compound & symmetry & theory & result \\
\hline
In4Pt4La3 & Immm & r²SCAN & volume-specific absorption cross-section σ_abs/V of a small sphere in H₂O (400–700 nm) 16 μm²/μm³; volume-specific absorption cross-section σ_abs/V of a small sphere in H₂O (700–1350 nm) 6.4 μm²/μm³ \\
ZnHgRbCl5 & C2/c & r²SCAN+rVV10 & distance to the convex hull 19 meV/atom; E_coh 2.67 eV/atom; density ρ 3.97 g/cm³; E_form (SOC) -1.434 eV/atom \\